interface of SrZrO3 with LaIn0.5Ga0.5O3 (substrate: LaIn0.5Ga0.5O3(001))
functional: a dielectric-dependent hybrid + SOC
hole barrier from the first layer into the second: -0.559 eV
theoretical first layer's gap: 5.870 eV
theoretical second layer's gap: 5.320 eV

orthorhombic Ta5Ge in Cmmm
functional: r²SCAN
plasma frequency: 3.50 eV
rms Fermi velocity: 3.78 ×10⁵ m/s
resistivity times mean free path: 16.4 ×10⁻¹⁶ Ω m²
lowest plasma frequency: 2.95 eV
highest plasma frequency: 4.17 eV
resistivity times mean free path along best axis: 11.9 ×10⁻¹⁶ Ω m²

rhombohedral Gd2CCl in R-3m
functional: PBEsol
plasma energy (carriers by spin, majority): 2.9 eV
states at Fermi level (carriers by spin, majority): 0.18 per eV per atom
electron phonon coupling lambda (carriers by spin, majority): 0.42
transport electron phonon coupling (carriers by spin, majority): 0.46
plasma energy (carriers by spin, minority): 2.3 eV
states at Fermi level (carriers by spin, minority): 0.27 per eV per atom

rhombohedral K4NaI5 in R-3m
functional: r²SCAN+rVV10
energy above hull: 6 meV/atom
cohesive energy: 2.85 eV/atom
density: 3.31 g/cm³
formation energy with spin-orbit coupling: -1.628 eV/atom

monoclinic K3UV2Se6 in C2/m
functional: r²SCAN+rVV10
mean Bader basin volume (K): 20.8 Å³
mean Bader basin volume (U): 20.4 Å³
mean Bader basin volume (V): 12.0 Å³
mean Bader basin volume (Se): 32.8 Å³

triclinic Ti4TaBi in P-1
functional: r²SCAN
site moments (Ta): -0.13 μB
site moments (Bi): -0.04 μB

rhombohedral Sc3MoO6 in R-3, migration of the Sc vacancy, ion charge: 3, path: the easiest
functional: r²SCAN+U on a learned potential's paths
migration barrier by its own sites alone: 1.99 eV

hexagonal HfPdIn in P-62c
functional: r²SCAN
absorption of a small sphere in water (400 to 700 nm): 13 μm²/μm³
absorption of a small sphere in water (700 to 1350 nm): 3.5 μm²/μm³

Yb2Zn17 in R-3m, (0001) surface
functional: r²SCAN
remark: on the YbZn3 side of (0001), C next to Yb, H to Yb and Zn
barrier to splitting adsorbed CH4 in r2SCAN: 1.50 eV
barrier to splitting gaseous CH4 in r2SCAN: 1.298 eV
transition-state energy for splitting CH4 in r2SCAN: 1.30 eV

monoclinic Pb4VO5(BO3) in P2_1/c
functional: r²SCAN
field gradient Vzz (V): 1.16 ×10²¹ V/m²
field gradient's asymmetry (V): 0.80
quadrupole coupling size (V): 1.46 MHz
highest NQR line (V): 0.291 MHz
field gradient Vzz (B): 2.67 ×10²¹ V/m²
field gradient's asymmetry (B): 0.10

Nb2Pd in Fmmm
functional: r²SCAN
elastic constant (C44): 64.7 GPa
elastic constant (C55): 89.7 GPa
elastic constant (C66): 95.8 GPa

orthorhombic Ba3Ag8 in Immm
functional: r²SCAN
nearest neighbours (Ag–Ag): 2.75 Å
nearest neighbours (Ba–Ag): 3.53 Å

tetragonal Ti4Si3GeTe4 in I-42m
functional: PBEsol
lowest optical phonon at the zone centre (negative if imaginary): 93.25 cm⁻¹

SnAsSe3 in R3m
functional: r²SCAN+rVV10, from the Fermi surface
mean plasma frequency: 3.06 eV

PdB2O4 in I-42d, electrons
functional: r²SCAN + SOC
remark: The undoped crystal's own electrons and holes change the coefficient by 10 μV/K or more up to 10¹⁸ per cm³ at 900 K, and the second set's often at heavier doping and lower temperature too. Those values hang on the gap, and on giving electrons and holes the same relaxation time. r2SCAN usually makes a gap too narrow. HSE06 gives these bands a gap of 2.92 eV
highest power factor over relaxation time (300 K): 5.7 ×10¹⁰ W/(m K² s)
highest power factor over relaxation time (600 K): 13 ×10¹⁰ W/(m K² s)
highest power factor over relaxation time (900 K): 16 ×10¹⁰ W/(m K² s)

CaZnGa2Al in I-4m2
functional: r²SCAN
resistivity times mean free path along worst axis: 39.8 ×10⁻¹⁶ Ω m²